Simulation summary

Sr-Rh compound Sr<sub>2</sub>Rh, film, in (111) orientation,, thickness ~8 Å, La replacing the outermost Sr atoms / PBEsol+DMFT / electronic specific heat coefficient C<sub>el</sub>/T: 8.970 mJ/(mol K²)